Computed values

monoclinic Bi$_{2}$DyNa$_{3}$S$_{6}$ in C2/m, No. 12 by r²SCAN -> unit cell volume (24 atoms) 563.0 Å³, volume per atom 23.46 Å³
CoHf2O5 in Cmc21 by r2SCAN+U -> cell volume (160 atoms) 1830 Å³
GaAs3Sb4Se4Te8 in Pm by rev-vdW-DF2 -> unit cell volume (Z = 1) 568.9 Å³
hexagonal BiLi$_{6}$P in P$\bar{6}$m2, No. 187 by PBE+D3(BJ) -> cell volume (8 atoms) 132.8 Å³
tetragonal BeLi$_{2}$Se$_{4}$Sn in I$\bar{4}$, No. 82 by GGA-PBEsol -> cell volume 361.6 Å³, number of formula units Z 2
hexagonal LaNi$_{2}$Zn$_{3}$ in P6/mmm, No. 191 by r²SCAN -> volume of the conventional unit cell (6 atoms) 96.78 Å³, volume per atom 16.13 Å³
Zn2SbP2I in C2/c by r2SCAN+rVV10 -> cell volume (24 atoms) 564.2 Å³, volume per atom 23.51 Å³
triclinic CI$_{6}$La$_{3}$ in P$\bar{1}$, No. 2 by r²SCAN -> cell volume V (Z = 2) 944.2 Å³